hybrid DFT (HSE06) predicts that K2CrPu3O12 (C2/m) has a calculated band-gap energy of 1.95 eV.
r2SCAN with HSE06 band edges gives amorphous HfSiO4 with a NbTa overlayer (remark: a learned potential made the glass; doubtful) a p-SBH of 4.65 eV.
r2SCAN+rVV10 predicts that holmium tritelluride (Cmcm) has a D(EF) with spin-orbit interaction of 0.24 per eV per atom.
r2SCAN+rVV10 gives Ba2SrPd4Sb3 (P-4m2) an average interband ε₂ between 800 and 2500 nm of 19.
hybrid DFT (HSE06) gives CsInBiH (P3m1) a volume per atom of 33.8 Å³/atom.
DFT (r2SCAN) predicts that a neutral Mg vacancy in BaMgSi (P4/nmm) (Mg-rich) has a formation energy without structural relaxation of 2.42 eV.
r2SCAN shifted to the HSE06 gap gives CsHgHF6 (Cm) a nb(589 nm) of 1.49, a refractive index at 589 nm for light polarized along c of 1.92 and a refractive index at 589 nm normal to the bc plane of 2.06.
MS0 predicts that CaZrSb2 (R3m) has a formation energy of -0.79 eV/atom.
DFT (r2SCAN) gives GdRu2SiC (Cmcm) a resistivity–mean free path product along the worst axis of 27.7 ×10⁻¹⁶ Ω m².
hybrid DFT (HSE06) predicts that a complex of a Ge-on-Al substitution and a B-on-Al substitution (Ge_Al–B_Al) in aluminum nitride has a trap level Et − Ev (+1/−1) of 4.47 eV and a trap depth Ec − Et (+1/−1) of 1.13 eV.
r2SCAN shifted to the HSE06 gap gives CdRhIO6 (P-31c) a n∞ of 2.24, an ε_inf of 5.03, a refractive index at a wavelength of 589 nm of 2.36, a birefringence Δn at long wavelengths of 0.287, a 589 nm birefringence of 0.372 and a direct absorption edge (α = 1 μm⁻¹) of 2.92 eV.
r2SCAN with the coupling to phonons predicts that Zr3TiN4 (I4/mmm) (spin-orbit: if heavy) has a linear specific heat coefficient γel (r2SCAN, incl. any SOC correction) of 14.90 mJ/(mol K²).